First-principles data

| crystal | space group | system | theory | G₀W₀(HSE06) fundamental gap [eV] | minimum direct quasiparticle gap within a single spin channel (G_0W_0, HSE06 starting point) [eV] | splitting between majority- and minority-spin conduction band edges in HSE06-based G0W0 [eV] | valence band edge spin splitting (HSE06+G0W0) [eV] |
|---|---|---|---|---|---|---|---|
| NiMnS2 | R3m | start: HSE06 | G₀W₀@HSE06 | 2.22 | 3.02 | 0.16 | 0.00 |
| iron vanadium fluoride FeVF$_{6}$ | No. 148 | start: HSE06 | G₀W₀@HSE06 | 4.31 | 4.46 | 2.09 | 2.98 |
| zinc nickel oxide ZnNi$_{2}$O$_{3}$ | No. 164 | start: HSE06 | G₀W₀@HSE06 | 4.30 | 4.30 | 0.00 | 0.00 |
| VSbO$_{4}$ (vanadium antimonate) | No. 109 | start: HSE06 | G₀W₀@HSE06 | 2.16 | 2.77 | 0.27 | 2.14 |